tetragonal Zr12AuIn3 (space group P4/mmm, no. 123) was studied in r2SCAN, where its lightness in the CIE L*a*b* color space equals 81, its CIELAB red-green coordinate a* equals 0.00, its colour coordinate b* equals 5 and its CIELAB chroma equals 5.

orthorhombic LaPdIn (space group Pnma, no. 62) was studied in r2SCAN, where its lightness in the CIE L*a*b* color space equals 78, its CIELAB red-green coordinate a* equals 1, its colour coordinate b* equals 4 and its CIELAB chroma equals 4.